{"compound": "beta-Al2TiO5", "space_group": "Cmcm", "system": "Ru substituting for Al, 1 in 12", "method": "DFT-r2SCAN", "remark": "doubtful: the cell isn't fully relaxed", "energy of substitution [eV]": 6.9}
{"compound": "defect chalcopyrite ZnGa2Se4", "space_group": "I-4", "system": "electrons", "method": "HSE06+SOC", "S at carrier concentration 1e+18 cm⁻³ and T = 300 K [μV K⁻¹]": -268, "S at carrier concentration 1e+19 cm⁻³ and T = 300 K [μV K⁻¹]": -104, "S at carrier concentration 1e+20 cm⁻³ and T = 300 K [μV K⁻¹]": -28}
{"compound": "Fr-Na-Bi compound Fr₂NaBi", "space_group": "P6₃/mmc, no. 194", "method": "r2SCAN+rVV10", "energy above the hull (EAH) [meV per atom]": 1, "theoretical density [g/cm^3]": 5.74, "formation energy E_f calculated with spin–orbit coupling (SOC) [eV/atom]": -0.484}
{"compound": "magnesium cadmium mercury sulfide Mg₂CdHg₄S₇", "space_group": "R3m, no. 160", "system": "+0.5% biaxial strain in the (0001) plane", "method": "DFT-HSE06", "theoretical band gap [eV]": 1.1}
{"compound": "Pt-Ag-Cu compound Pt₂AgCu₅", "space_group": "P4/mmm, no. 123", "method": "HISS+SOC", "theoretical band gap [eV]": 0.0}
{"compound": "NiCoP₂O₇", "space_group": "C2, no. 5", "method": "r2SCAN+U", "specific isochoric heat capacity cv at T = 298 K [J g⁻¹ K⁻¹]": 0.620}
{"compound": "Ti-Ni-Pt compound TiNi₄Pt", "space_group": "F4̄3m, no. 216", "method": "DFT-r2SCAN", "⟨q_Bader⟩(Ti) [e]": 1.61, "⟨q_Bader⟩(Ni) [e]": -0.18, "⟨q_Bader⟩(Pt) [e]": -0.90}
{"compound": "CaAl2S4", "space_group": "I422", "method": "DFT-PBEsol", "min. optical phonon freq. at Γ (imag. as negative) [cm⁻¹]": 74.64, "average high-frequency dielectric constant": 5.276, "mean coefficient of linear thermal expansion at T = 300 K [ppm/K]": 15.85, "α⊥c(300 K) [ppm/K]": 19.62, "linear expansion coefficient α∥c at 300 K [ppm/K]": 8.302, "thermodynamic Grüneisen parameter γth at 300 K": 1.172}
{"compound": "beta-HfMo₂O₈", "system": "conduction electrons", "method": "r2SCAN+SOC", "S at carrier concentration 1e+18 cm⁻³ and T = 600 K [μV K⁻¹]": -697, "S at carrier concentration 1e+19 cm⁻³ and T = 600 K [μV K⁻¹]": -499, "S at carrier concentration 1e+20 cm⁻³ and T = 600 K [μV K⁻¹]": -305, "S at carrier concentration 1e+21 cm⁻³ and T = 600 K [μV K⁻¹]": -136}
{"compound": "rubidium potassium copper chloride RbK₂Cu₂Cl₆", "space_group": "C2/m, no. 12", "method": "r2SCAN+U+rVV10", "degree of spin polarization of the current [%]": -100}
{"compound": "NaAg2GaF8", "space_group": "C2/m", "method": "DFT-r2SCAN", "theoretical band gap [eV]": 1.1}
{"compound": "SrPdGa6", "space_group": "P4/mmm", "method": "DFT-r2SCAN", "remark": "metallic, and in good metals electrons carry most of the heat", "Pugh ratio (K/G)": 2.37, "longitudinal acoustic velocity [km/s]": 4.15, "shear-wave speed cs [km/s]": 2.16, "Debye velocity [km/s]": 2.41, "characteristic Debye temperature Θ [K]": 268, "minimum lattice thermal conductivity [W/(m·K)]": 0.65}